{"formula": "Lu2AsTe", "sg": "P63/mmc", "xc": "MACE-MPA-0 (machine-learned potential)", "single-crystal elastic constant C44 [GPa]": 39.50, "polycrystalline Poisson's ratio ν (Hill average)": 0.263, "longitudinal sound velocity v_l (polycrystalline) [km/s]": 3.433, "transverse elastic wave velocity in the polycrystal [km/s]": 1.948, "Θ_D (elastic) [K]": 219.6}
{"formula": "CsRbTeF6", "sg": "P3", "xc": "SevenNet-l3i5 (machine-learned potential)", "single-crystal elastic constant C44 [GPa]": 8.77, "polycrystalline Poisson's ratio ν (Hill average)": 0.321, "longitudinal sound velocity v_l (polycrystalline) [km/s]": 2.631, "transverse elastic wave velocity in the polycrystal [km/s]": 1.351, "Θ_D (elastic) [K]": 165.7}
{"formula": "CdPdAu6", "sg": "I4/mmm", "xc": "PET-OMat-S (machine-learned potential)", "single-crystal elastic constant C44 [GPa]": 20.62, "polycrystalline Poisson's ratio ν (Hill average)": 0.436, "longitudinal sound velocity v_l (polycrystalline) [km/s]": 3.022, "transverse elastic wave velocity in the polycrystal [km/s]": 1.018, "Θ_D (elastic) [K]": 131.9}
{"formula": "CdZnTiSe4", "sg": "I-4", "xc": "PET-OMat-S (machine-learned potential)", "single-crystal elastic constant C44 [GPa]": 15.65, "polycrystalline Poisson's ratio ν (Hill average)": 0.285, "longitudinal sound velocity v_l (polycrystalline) [km/s]": 2.974, "transverse elastic wave velocity in the polycrystal [km/s]": 1.631, "Θ_D (elastic) [K]": 179.1}
{"formula": "NiCuSn4", "sg": "P4/mmm", "xc": "SevenNet-0 (machine-learned potential)", "single-crystal elastic constant C44 [GPa]": 9.81, "polycrystalline Poisson's ratio ν (Hill average)": 0.400, "longitudinal sound velocity v_l (polycrystalline) [km/s]": 3.276, "transverse elastic wave velocity in the polycrystal [km/s]": 1.339, "Θ_D (elastic) [K]": 161.1}
{"formula": "Al5NP3As", "sg": "R3m", "xc": "PBEsol", "single-crystal elastic constant C44 [GPa]": 37.46, "polycrystalline Poisson's ratio ν (Hill average)": 0.321, "empirically predicted hardness H_V [GPa]": 5.584, "longitudinal sound velocity v_l (polycrystalline) [km/s]": 7.076, "transverse elastic wave velocity in the polycrystal [km/s]": 3.632, "Θ_D (elastic) [K]": 455.8}
{"formula": "HgZn5Se2Te4", "sg": "P3m1", "xc": "PET-OMAD-S (machine-learned potential)", "single-crystal elastic constant C44 [GPa]": 18.13, "polycrystalline Poisson's ratio ν (Hill average)": 0.315, "longitudinal sound velocity v_l (polycrystalline) [km/s]": 3.592, "transverse elastic wave velocity in the polycrystal [km/s]": 1.865, "Θ_D (elastic) [K]": 206.8}
{"formula": "Cu2FeSiS4", "sg": "I-42m", "xc": "SevenNet-l3i5 (machine-learned potential)", "remark": "not the ground state", "single-crystal elastic constant C44 [GPa]": 37.04, "polycrystalline Poisson's ratio ν (Hill average)": 0.348, "longitudinal sound velocity v_l (polycrystalline) [km/s]": 5.457, "transverse elastic wave velocity in the polycrystal [km/s]": 2.634, "Θ_D (elastic) [K]": 336.4}